Simulation summary

We ran r²SCAN on calcium scandium oxide (CaScO$_{2}$) [I4$_{1}$/amd] and found that its magnetic moment per atom is 0.00 Bohr magnetons per atom. We ran HSE06 on potassium palladium chloride (K$_{2}$PdCl$_{4}$) [P4/mmm] and found that its magnetic moment per atom is 0.00 Bohr magnetons per atom.